Calculated properties

ZrIrCuAl (space group F-43m, cubic)
functional: DFT-PBEsol
unit cell volume: 245.0 Å³
number of atoms in the cell: 16

sodium monouranate (Na2UO4) (space group P2/m, monoclinic)
functional: r2SCAN+rVV10
unit cell volume: 1148 Å³
number of formula units Z: 11
volume per atom: 14.91 Å³